Calculations on Y2AlC (R-3m, #166) with r2SCAN yield a conventional cell volume (hexagonal axes, Z = 3) of 262.9 Å³. With r²SCAN+rVV10, we obtain for K2Ti2O3S2 (C2/m, #12) a conventional cell volume (18 atoms) of 340.0 Å³. With r²SCAN+U, we obtain for FeAl2TeO8 (Cmmm, #65) a conventional cell volume of 227.8 Å³ and a number of formula units Z of 2. Calculations on CsLaPb2O6 (P4/mmm, #123) with r²SCAN+D3(BJ) yield a conventional cell volume of 155.0 Å³ and a number of formula units Z of 1. Calculations on ScBiO3 (P63/mmc) with PBE yield a conventional cell volume (10 atoms) of 158.2 Å³. With r²SCAN+rVV10, we obtain for Ca3Al2As4 (C2/c, #15) a conventional cell volume (36 atoms) of 860.8 Å³. Calculations on In2B2N3P (P3m1, #156) with r²SCAN+D3(BJ) yield a conventional cell volume of 105.3 Å³ and a number of formula units Z of 1. With r2SCAN, we obtain for LaMn2PdO6 (Immm, #71) a conventional cell volume (Z = 4) of 436.4 Å³. With PBEsol, we obtain for Sr2Ga2O5 (C2/m) a conventional cell volume of 241.0 Å³ and a number of formula units Z of 2. With PBE, we obtain for AgAl5 (C2/m, #12) a conventional cell volume (Z = 2) of 200.8 Å³ and a volume per atom of 16.73 Å³. With CHGNet 0.3.0 (machine-learned potential), we obtain for ordered MgSe0.4Te0.6 (C2/m, #12) a conventional cell volume (20 atoms) of 491.8 Å³. With r2SCAN, we obtain for TbNiBC (P4/nmm, #129) a conventional cell volume of 96.96 Å³, a number of formula units Z of 2 and a volume per atom of 12.12 Å³. With r²SCAN+rVV10, we obtain for CsInSnCl6 (P312) a conventional cell volume (9 atoms) of 319.0 Å³. Calculations on ZrCuSiAs-type LaZnAsO with r2SCAN yield a conventional cell volume of 152.4 Å³ and a number of formula units Z of 2. With PBEsol, we obtain for LiMgPdSb (F-43m, #216) a conventional cell volume of 271.0 Å³ and a number of atoms in the cell of 16. Calculations on calcium titanate-type MgAl2O4 with PET-OMAD-S (machine-learned potential) yield a conventional cell volume (28 atoms) of 240.4 Å³. With PET-OMAD-S (machine-learned potential), we obtain for ordered InAs0.5Sb0.5 (P3m1, #156) a conventional cell volume of 125.5 Å³, a number of atoms in the cell of 4 and a volume per atom of 31.38 Å³. Calculations on WO2 (Fm-3m, #225) with WC yield a conventional cell volume of 117.1 Å³ and a number of formula units Z of 4. Calculations on TbHfON (R3m, #160) with r2SCAN yield a conventional cell volume (hexagonal axes) of 155.2 Å³, a number of atoms in the cell of 12 and a volume per atom of 12.93 Å³. With HSE12s+SOC, we obtain for Ti3TaNb2W3Al3 (Cmm2, #35) a conventional cell volume of 392.0 Å³ and a number of formula units Z of 2. With PBEsol, we obtain for Pb2S3 (P2_1/c, #14) a conventional cell volume of 498.6 Å³ and a number of atoms in the cell of 20. Calculations on simple cubic Ge (Pm-3m, #221) with r2SCAN yield a conventional cell volume (1 atom) of 19.29 Å³ and a volume per atom of 19.29 Å³. With PBEsol, we obtain for V6NiGe (Pm-3, #200) a conventional cell volume of 101.3 Å³ and a number of atoms in the cell of 8. Calculations on Ba2SrPbO5 (P-42m, #111) with MS1 yield a conventional cell volume of 184.7 Å³ and a number of formula units Z of 1.